orthorhombic FeTe in Cmme, orthorhombic by HSE03 → total spin moment 0.00 μB per formula unit
Ca2La4Ge2I7 in C2/m by r²SCAN+rVV10 → total spin moment 0.00 μB per formula unit
monoclinic Ca3La2Ir3O14 in C2/m, monoclinic by DFT (r2SCAN) → total spin moment 0.00 μB per formula unit
rhombohedral Li8MnO6 in R-3, rhombohedral by DFT (r2SCAN) (remark: other calculations of this phase find no net moment) → total spin moment 3.0 μB per formula unit
rhombohedral Ni2GaGe2Sb in R-3m, rhombohedral by DFT (r2SCAN) → total spin moment 0.00 μB per formula unit
trigonal KNiMo2O8 in P-3m1, trigonal by DFT (r2SCAN) (remark: another spin order may be lower) → total spin moment 3.0 μB per formula unit
zinc-blende BeS in F-43m, cubic by DFT (r2SCAN) → total spin moment 0.00 μB per formula unit
cubic Rb3SiF7 in Pm-3m, cubic by DFT (r2SCAN) → total spin moment 0.00 μB per formula unit
rhombohedral MgNiFe4O8 in R3m, rhombohedral by r²SCAN+U → total spin moment 12.00 μB per formula unit
monoclinic LuMoO4 in P2/c, monoclinic by DFT (r2SCAN) → total spin moment 0.00 μB per formula unit
Cs4Mg7Sb14 in P23 by r²SCAN+rVV10 → total spin moment 0.00 μB per formula unit
cubic Cs2InCrCl6 in Fm-3m, cubic by r²SCAN+U+rVV10 → total spin moment 0.00 μB per formula unit
LiCrMo2O8 in P-1 by PBE+U (remark: other calculations of this phase find no net moment) → total spin moment 3.0 μB per formula unit
rhombohedral Ba3LaFeO5 in R3m, rhombohedral by r²SCAN+U → total spin moment 0.00 μB per formula unit
monoclinic Sr2RuTaO6 in C2/m, monoclinic by DFT (r2SCAN) → total spin moment 1.0 μB per formula unit
trigonal ZrMo2O8 in P-3m1, trigonal by optB86b-vdW → total spin moment 0.00 μB per formula unit
tetragonal CeAu4Zn2 in I4/mmm, tetragonal by r²SCAN+SOC (remark: other calculations of this phase find no net moment) → total spin moment 0.90 μB per formula unit
cubic PbMnF6 in Fm-3m, cubic by r²SCAN+U → total spin moment 0.00 μB per formula unit
tetragonal Sr2Cu6P5 in I4/mmm, tetragonal by DFT (r2SCAN) → total spin moment 0.00 μB per formula unit
trigonal Cd2TlAsTe in P3m1, trigonal by r²SCANh → total spin moment 0.00 μB per formula unit
monoclinic (H3O)2LiTiF6 in C2/m, monoclinic by r²SCAN+U+rVV10 → total spin moment 1.00 μB per formula unit
orthorhombic Sc2IrCrO8 in Cmmm, orthorhombic by DFT (r2SCAN) (remark: other calculations of this phase find no net moment) → total spin moment 3.03 μB per formula unit
monoclinic YNiNbO5 in P2_1/c, monoclinic by r²SCAN+U → total spin moment 0.00 μB per formula unit
orthorhombic Fe2CoNiB2 in Fmm2, orthorhombic by WC (remark: another spin order may be lower) → total spin moment 3.74 μB per formula unit
tetragonal PrCuAsO in P4/nmm, tetragonal by hybrid DFT (HSE06) (remark: 4f moments left out) → total spin moment 0.00 μB per formula unit
DyHg in Pm-3m by LDA (VWN) (remark: other calculations of this phase find no net moment) → total spin moment 4.59 μB per formula unit
orthorhombic Mn10RhPd33I2 in Amm2, orthorhombic by DFT (r2SCAN) (remark: the magnetic order is undecided) → total spin moment 11.09 μB per formula unit
trigonal Li2Ni2B2O7 in P-31c, trigonal by PBE+U → total spin moment 0.00 μB per formula unit
GdSi in Pnma by optB88-vdW (remark: in its own antiferromagnetic order) → total spin moment 0.00 μB per formula unit
InMnF3 in C2/m by hybrid DFT (HSE06) (remark: not the ground state) → total spin moment 5.0 μB per formula unit
cubic TlMnCl3 by r²SCAN+rVV10 → total spin moment 0.00 μB per formula unit
Nb4Tc2O15 in P-1 by DFT (r2SCAN) → total spin moment 0.00 μB per formula unit